Simulation summary

DFT-PBEsol gives cubic Cu$_{3}$MnTe$_{4}$ in P$\bar{4}$3m (remark: other calculations of this phase find no net moment) a total spin moment per formula unit of 2.16 μB.
DFT-PBE gives HfCrTiN3 in Imm2 (remark: another spin order may be lower) a total magnetic moment of 2.08 μB/formula unit.
rVV10 predicts that monoclinic Sn$_{3}$VSSe$_{7}$ in Pm (remark: another spin order may be lower) has a total spin moment per formula unit of 0.61 μB.
DFT-PBEsol gives orthorhombic Ni$_{6}$PdIr$_{2}$Pt$_{3}$ in Pmm2 (remark: another spin order may be lower) a M$_{tot}$ of 4.59 μB per formula unit.
DFT-PBEsol gives tetragonal ZrRuSr$_{2}$O$_{6}$ in I4/m (remark: another spin order may be lower) a net moment per formula unit of 2.0 μB.
r²SCAN+U gives Li3MgNi3O8 in P1 a M$_{tot}$ of 1.00 μB per formula unit.
DFT (r2SCAN) predicts that tetragonal PdCoTiZr in P4mm has a total magnetic moment per formula unit of 0.79 μB.
r²SCAN+rVV10 predicts that orthorhombic PdMg$_{4}$Y in Cmcm has a M$_{tot}$ of 0.00 μB per formula unit.
DFT (r2SCAN) gives LiSrN in P42/mmc a total magnetic moment per formula unit of 0.00 μB.
vdW-DF-cx gives tetragonal Ni$_{2}$Co$_{3}$ in P4/mmm a total spin moment per formula unit of 6.20 μB.
DFT-PBEsol gives trigonal Al$_{2}$FeMn$_{4}$O in P$\bar{3}$m1 (remark: another spin order may be lower) a M$_{tot}$ of 7.63 μB per formula unit.
HSEsol gives MnFeCoNi5 in Amm2 (remark: another spin order may be lower) a total spin moment per formula unit of 12.60 μB.
DFT (r2SCAN) predicts that RhPt2Zn in P2/m (remark: the magnetic order is undecided) has a magnetic moment of 0.42 μB/formula unit.
DFT (r2SCAN) predicts that tetragonal HgCu$_{2}$SrBa$_{3}$Tl$_{2}$O$_{10}$ in I4mm has a net magnetic moment of 0.00 μB per formula unit.
r²SCAN+U gives triclinic Pu$_{3}$BaCs$_{2}$O$_{12}$ in P$\bar{1}$ a net moment per formula unit of 2.00 μB.
r²SCAN+rVV10 gives tetragonal VTlNa$_{2}$Se$_{4}$ in I$\bar{4}$2m a magnetic moment per formula unit of 0.00 μB.